According to DFT (r2SCAN), EuBi2S4 (space group Pnma, No. 62) has a phonon contribution to the entropy (T = 50 K) of 48.3 J/(mol K), a phonon contribution to the entropy (T = 100 K) of 114.8 J/(mol K), a phonon contribution to the entropy (T = 200 K) of 213.5 J/(mol K), a phonon contribution to the entropy (T = 298 K) of 278.6 J/(mol K), a phonon contribution to the entropy (T = 600 K) of 397.6 J/(mol K) and a phonon contribution to the entropy (T = 1000 K) of 485.8 J/(mol K).

According to PBEsol+DMFT, VCo5Al2 (space group R-3m, No. 166) has a coefficient of the T-linear term in the electronic heat capacity of 123.60 mJ/(mol K²).